rVV10 predicts that CuAg2Sn3Sb3 [R3] (remark: doubtful: it relaxed to a cell whose proportions differ from the given one's by over 8%) has a volume of the unit cell (hexagonal axes) of 713.3 Å³ and a number of formula units Z of 3.

r2SCAN+rVV10 predicts that monoclinic Y3CI4 [C2/m] has a unit cell volume of 977.0 Å³ and a number of formula units Z of 4.

revPBE+D3(BJ)+U gives trigonal Cu2InGaO4 [P-3m1] a cell volume V of 99.82 Å³ and a number of formula units Z of 1.

r2SCAN+rVV10 predicts that monoclinic Na5LiB2P4 [P2_1] has a cell volume of 507.4 Å³, a number of formula units Z of 2 and a volume per atom of 21.14 Å³.